Ag₅BaMg₅Sr [Pmmm] by WC => volume of the conventional unit cell 282.9 Å³, number of atoms in the cell 12, volume per atom 23.58 Å³
Sc2GaSn3 [I41/amd] by r2SCAN+D3(BJ) => volume of the conventional unit cell 519.2 Å³, number of atoms in the cell 24